DFT results

formula	symmetry	method	result
RuCoNi2	Cc	SevenNet-l3i5 (machine-learned potential)	volume of the conventional unit cell 184.8 Å³; number of formula units Z 4
ScGa3O6	P1	DFT (PBE)	conventional cell volume (Z = 1) 110.8 Å³
PdAl2	Fm-3m	MS-B86bl	cell volume (Z = 4) 207.3 Å³
TiPdAl	P-62m	DFT-LDA	cell volume 133.3 Å³; number of atoms in the cell 9; volume per atom 14.81 Å³